First-principles data

Ba5O4 (I4/m)
functional: r2SCAN+rVV10
reflectance (450 nm): 13 %
reflectance (550 nm): 11 %
reflectance (633 nm): 22 %
reflectance (650 nm): 25 %

LaCu5In7 (Imm2)
functional: DFT (r2SCAN)
reflectance (450 nm): 65 %
reflectance (550 nm): 68 %
reflectance (633 nm): 72 %
reflectance (650 nm): 72 %

Y3PdSi3 (C2/m)
functional: DFT (r2SCAN)
reflectance (450 nm): 44 %
reflectance (550 nm): 44 %
reflectance (633 nm): 43 %
reflectance (650 nm): 43 %

Sc5BeAl4 (P4/mmm)
functional: DFT (r2SCAN)
reflectance (450 nm): 54 %
reflectance (550 nm): 57 %
reflectance (633 nm): 57 %
reflectance (650 nm): 56 %

VNi2Pt (I-4m2)
functional: DFT (r2SCAN)
reflectance (450 nm): 71 %
reflectance (550 nm): 70 %
reflectance (633 nm): 64 %
reflectance (650 nm): 64 %

CaFe5As3 (P2_1/m)
functional: DFT (r2SCAN)
reflectance (450 nm): 44 %
reflectance (550 nm): 47 %
reflectance (633 nm): 49 %
reflectance (650 nm): 50 %

Hf2MoZn (P4/mmm)
functional: DFT (r2SCAN)
reflectance (450 nm): 45 %
reflectance (550 nm): 45 %
reflectance (633 nm): 45 %
reflectance (650 nm): 45 %

RhPt (Pmmn)
functional: DFT (r2SCAN)
reflectance (450 nm): 77 %
reflectance (550 nm): 81 %
reflectance (633 nm): 81 %
reflectance (650 nm): 81 %

D023 HfAl3
functional: DFT (r2SCAN)
reflectance (450 nm): 57 %
reflectance (550 nm): 59 %
reflectance (633 nm): 61 %
reflectance (650 nm): 61 %

ScIrSn2 (Cmcm)
functional: DFT (r2SCAN)
reflectance (450 nm): 49 %
reflectance (550 nm): 53 %
reflectance (633 nm): 56 %
reflectance (650 nm): 57 %

Pd3In2As (Cmcm)
functional: DFT (r2SCAN)
reflectance (450 nm): 52 %
reflectance (550 nm): 57 %
reflectance (633 nm): 58 %
reflectance (650 nm): 60 %

Sr2Pd6SnAs (R-3m)
functional: DFT (r2SCAN)
reflectance (450 nm): 48 %
reflectance (550 nm): 50 %
reflectance (633 nm): 52 %
reflectance (650 nm): 52 %

PdZn2Al (P63/mmc)
functional: DFT (r2SCAN)
reflectance (450 nm): 57 %
reflectance (550 nm): 46 %
reflectance (633 nm): 53 %
reflectance (650 nm): 54 %

LaZn11Al (C2/m)
functional: DFT (r2SCAN)
reflectance (450 nm): 73 %
reflectance (550 nm): 74 %
reflectance (633 nm): 72 %
reflectance (650 nm): 71 %

Nb4GeC2As (P-6m2)
functional: DFT (r2SCAN)
reflectance (450 nm): 49 %
reflectance (550 nm): 52 %
reflectance (633 nm): 53 %
reflectance (650 nm): 55 %

Ba2MgPt2 (Ibam)
functional: DFT (r2SCAN)
reflectance (450 nm): 41 %
reflectance (550 nm): 40 %
reflectance (633 nm): 38 %
reflectance (650 nm): 38 %